We ran r²SCAN on SrAgGa in No. 187 and found that its bulk modulus is 44 GPa.
When In on Al's site in amorphous Zr2Al2O7 is calculated with HSE (remark: this method failed its lab check; a learned potential made the glass; the carrier often lies away from the defect), the standard deviation over sites of the transition level above valence band (+1/0) is 0.19 eV.
When Ga2In2Te5Se in P1 is calculated with HSE, the density is 5.410 g/cm³, the mean distance to the nearest neighbour is 2.596 Å, the lattice constant a is 7.401 Å, the lattice constant b is 7.396 Å, the lattice constant c is 7.462 Å and the mean distance from the In site to its 4 nearest neighbours is 2.768 Å.
We ran r²SCAN on CrRhP in No. 62 and found that its plasma frequency is 0.64 eV, its rms Fermi velocity is 1.41 ×10⁵ m/s, its resistivity times mean free path is 203 ×10⁻¹⁶ Ω m², its lowest plasma frequency is 0.61 eV, its highest plasma frequency is 0.66 eV and its resistivity times mean free path along best axis is 181 ×10⁻¹⁶ Ω m².
We ran r²SCAN on NaMgScF6 in P-31c and found that its energy above hull is 37 meV/atom, its cohesive energy is 5.16 eV/atom and its density is 2.92 g/cm³.
We ran r²SCAN on the 237Np Mössbauer resonance in Np2Mo3Si4 in No. 14 and found that its isomer shift against NpAl2 (Np) is -1 mm/s.
When SrHf4(AsO4)6 (10-14) in No. 148 (terminated by O over Hf2O2) is calculated with r²SCAN, the filled surface states above valence top is 1.03 eV, the empty surface states below conduction bottom is 0.34 eV and the tensile surface stress averaged over directions is 0.3 N/m.
When MnPo in No. 216 is calculated with r2SCAN+rVV10, the shear modulus is 9 GPa and the Young's modulus is 26 GPa.
We ran r2SCAN+U on Sr4Cu2WMoO12 in No. 83 and found that its Neel temperature is 28 K, its mean field temperature is 63 K, its Curie Weiss temperature is -82 K, its magnon bandwidth is 41 meV and its fastest magnon speed is 33 km/s.
We ran GGA-PBEsol on Ba3Gd2P4S16 in Pbcn and found that its energy of formation is -1.22 eV per atom.
We ran r2SCAN with HSE06 band edges on the Cr_Zn defect in chalcopyrite zinc silicon diphosphide in No. 122 (optimal growth conditions for forming the defect) and found that its formation energy with Fermi level at valence band top (charge +2) is 0.36 eV, its formation energy with Fermi level at valence band top (charge +1) is 0.32 eV, its formation energy with Fermi level at valence band top (charge 0) is 0.95 eV and its formation energy with Fermi level at valence band top (charge -1) is 2.38 eV.
We ran r²SCAN on CuCd2GaSe4 in No. 121 and found that its rms displacement along one axis (Cd, 0 K) is 4.6 pm and its rms displacement along one axis (Cd, 300 K) is 13.3 pm.
We ran GGA-PBEsol on CrB in Cmcm (+2.25% shear strain between [001] and [010]) and found that its lowest optical phonon at the zone centre (negative if imaginary) is 284.6 cm⁻¹.
When a neutral S vacancy in CdZnS2 in Pmc21 (site 2b at 0.5 0.35 0.85, S-rich) is calculated with r²SCAN, the defect formation energy is 3.01 eV.
When Y3Pd8Au in R3m is calculated with r²SCAN, the wavelength (dip in reflectance) is 650 nm and the reflectance (dip in reflectance) is 52 %.
We ran r²SCAN on La4Ni3Al16 in No. 123 and found that its volume is 19.0 Å³ per atom.
We ran HLE17 on CoRhTe2Br2 in No. 6 and found that its theoretical band gap is 1.00 eV.
When C8H6Br4 in No. 2 is calculated with HSE, the theoretical least direct gap is 4.30 eV and the theoretical band gap with spin-orbit coupling is 4.20 eV.
When stannite-type CuZn2GaS4 is calculated with r²SCAN, the density is 4.27 g/cm³, the energy above competing phases is 3 meV/atom and the cohesive energy is 3.53 eV/atom.
When LiInTeSe in No. 24 is calculated with r2SCAN+rVV10, the hole mass (along a) is 0.76 m_e, the hole mass (along b) is 0.83 m_e and the hole mass (along c) is 0.97 m_e.
We ran r²SCAN on Sc8Ni2Ir in No. 12 and found that its resistivity times mean free path along worst axis is 51.8 ×10⁻¹⁶ Ω m².
When Zr4Mo4SiGe3 in No. 6 is calculated with AM05, the density of states within about 0.4 eV of the Fermi level is 0.492 states/eV per atom.
When SrBi2 in No. 11 is calculated with r2SCAN+rVV10, the volume is 33.8 Å³ per atom.
When Cd2Zn2SSe3 in No. 160 is calculated with GGA-PBEsol, the elastic constant C13 is 40.53 GPa, the elastic constant C33 is 109.2 GPa, the elastic constant C44 is 17.08 GPa, the Poisson's ratio (Hill average) is 0.344, the longitudinal speed of sound in a polycrystal is 4.008 km/s and the transverse speed of sound in a polycrystal is 1.953 km/s.
We ran r2SCAN+rVV10 on KCeSe2 in No. 166 and found that its energy above hull is 0.0 meV/atom, its cohesive energy is 4.70 eV/atom and its density is 4.50 g/cm³.
We ran r²SCAN on Sr2(PO4)Cl in Pbcm and found that its hole mass (along b) is 2.7 m_e, its hole mass (along a) is 3.5 m_e and its hole mass (along c) is 27 m_e.
We ran r2SCAN+rVV10 on Pm-3m VIr3(100) on I4/mmm TiGa3(001) and found that its work of separation is 5.86 J/m², its shortest distance across is 2.59 Å and its contact potential is 0.93 eV.
We ran r²SCAN on ScCu6Au6 in No. 71 and found that its electrons per atom (filled shells, Sc 3d) is 1.7, its band centre from the Fermi level (filled shells, Sc 3d) is -2.91 eV, its electrons per atom (filled shells, Cu 3d) is 9.8, its band centre from the Fermi level (filled shells, Cu 3d) is -2.75 eV, its electrons per atom (filled shells, Au 5d) is 9.7 and its band centre from the Fermi level (filled shells, Au 5d) is -4.81 eV.
We ran r²SCAN on La2Mg7 in No. 166 and found that its resistivity times mean free path along worst axis is 24.1 ×10⁻¹⁶ Ω m².
When amorphous Si–Ge–Ca–O (28.1 at.% Si, 3.4 at.% Ge, 2.7 at.% Ca and 65.8 at.% O) is calculated with r2SCAN+rVV10 (remark: a learned potential made the glass; the cells have voids), the electronic dielectric constant is 2.28 and the static dielectric constant is 4.70.
When cubic CeO2(110) grown on tetragonal BaSrTi2O6(100) [perovskite (110)] is calculated with r2SCAN+rVV10, the work of separation is 1.21 J/m², the shortest distance across is 2.29 Å and the interface dipole is -0.741 eV.
We ran r²SCAN on the 155Gd Mössbauer resonance in Sr2Gd2Ge2O in No. 139 and found that its isomer shift against a source in SmPd3 (Gd) is 0.38 mm/s, its quadrupole coupling (Gd) is -5.30 mm/s, its field gradient Vzz (Gd) is -12.0 ×10²¹ V/m² and its field gradient's asymmetry (Gd) is 0.28.